Calculated properties

chalcopyrite-type ZnSiP2 was studied in r²SCAN+D3, where its isotropic shear modulus equals 60.7 GPa, its isotropic Young's modulus equals 151 GPa, its isotropic Poisson's ratio equals 0.241, its elastic constant C11 equals 153 GPa, its elastic constant C12 equals 65.5 GPa and its elastic constant C13 equals 71.1 GPa.
karrooite (MgTi2O5) in Cmcm was studied in HSE06, where its isotropic shear modulus equals 81.8 GPa, its isotropic Young's modulus equals 213 GPa, its isotropic Poisson's ratio equals 0.305, its elastic constant C11 equals 337 GPa, its elastic constant C12 equals 160 GPa and its elastic constant C13 equals 116 GPa. When it is measured, the Young's modulus is 250 GPa (298 K).